Computed values

crystal	method	highest phonon energy ħω_max [meV]
orthorhombic BaNi2P4	r2SCAN	57